Simulation summary

monoclinic LiGaSiO$_4$ in No. 12 was studied in PET-MAD-S 1.6+D3(BJ) (machine-learned potential), where its cell volume equals 260.0 Å³ and its number of atoms in the cell equals 28.
monoclinic Hf$_2$Ti$_3$VN$_6$ in No. 8 was studied in PET-OMAD-S (machine-learned potential), where its cell volume V (24 atoms) equals 239.1 Å³ and its volume per atom equals 9.962 Å³.
Li2GeWTe6 in R3 was studied in PET-MAD-S 1.6 (machine-learned potential), where its unit cell volume (hexagonal axes, 30 atoms) equals 796.6 Å³ and its volume per atom equals 26.55 Å³.
Within TM, tetragonal VWCo$_2$Sb$_2$ in No. 115 is found to have a unit cell volume of 98.75 Å³ and a number of atoms in the cell of 6.
orthorhombic nickel(IV) oxide in No. 58 was studied in DFT (r2SCAN), where its cell volume (Z = 2) equals 51.12 Å³.
TaAu4 in I4/mmm was studied in DFT (r2SCAN), where its conventional cell volume (Z = 2) equals 174.7 Å³.
Within DFT (PBE), ZrOsSb in F-43m is found to have a cell volume V (12 atoms) of 259.2 Å³.
WGeSi in I4mm was studied in rev-vdW-DF2, where its cell volume V (6 atoms) equals 87.64 Å³.
hexagonal lutetium(III) iodide in No. 176 was studied in HSE06+D3, where its volume of the conventional unit cell (Z = 2) equals 373.9 Å³.
Within DFT (PBEsol), monoclinic Cu$_3$In$_2$AlO$_6$ in No. 12 is found to have a unit-cell volume of 295.4 Å³ and a number of atoms in the cell of 24.
rhombohedral Ba$_3$Y$_4$O$_9$ in No. 148 was studied in DFT (r2SCAN), where its conventional cell volume (hexagonal axes) equals 819.4 Å³ and its number of atoms in the cell equals 48.
Ca2CuO2I2 in P4/mnc was studied in r2SCAN+U+rVV10, where its unit cell volume (Z = 10) equals 1564 Å³.
C12H11NO2S2 in P-1 was studied in r2SCAN+rVV10, where its volume of the unit cell equals 551.6 Å³, its number of atoms in the cell equals 56 and its volume per atom equals 9.850 Å³.
Within HSE06+D3(BJ), orthorhombic Hf$_2$Br$_5$Cl in No. 38 is found to have a unit cell volume of 459.0 Å³ and a number of formula units Z of 2.
tetragonal Nb$_3$ZrO$_8$ in No. 121 was studied in MACE-MPA-0 (machine-learned potential), where its unit cell volume equals 272.2 Å³ and its number of formula units Z equals 2.
Within DFT (r2SCAN), BaNi5As2 in Immm is found to have a unit cell volume of 248.0 Å³, a number of atoms in the cell of 16 and a volume per atom of 15.50 Å³.